Calculated properties

## TlAg2YBr6 in R3
r2SCAN+rVV10 results
E_hull: 46 meV atom⁻¹
cohesive energy per atom: 3.38 eV/atom
volumetric mass density: 5.36 g/cm^3
formation enthalpy with spin-orbit coupling: -1.167 eV/atom

## C11H8O3 in P-1
hybrid DFT (HSE06) results
calculated energy band gap: 3.8 eV

## cubic Al2Fe in Fd-3m
DFT (r2SCAN) results
bulk modulus B0: 115 GPa

## trigonal TlSbTeO6 in P312, +1% biaxial strain in the (0001) plane
DFT (PBEsol) results
lowest Γ-point phonon frequency excluding acoustic modes (imaginary reported as negative): 46.01 cm⁻¹
average ε∞: 4.018
mean long-wavelength refractive index: 2.004
birefringence n∥ − n⊥ relative to the optic axis: -0.076